DFT results

Task: estimate the PET-OMat-S (machine-learned potential) result for CrMoFe2As4 (Pm, monoclinic).
Answer: cell volume (Z = 1) 119.8 Å³

Task: estimate the PET-OMat-S (machine-learned potential) result for BaCo2SbAs (I4mm, tetragonal).
Answer: unit cell volume (Z = 2) 217.8 Å³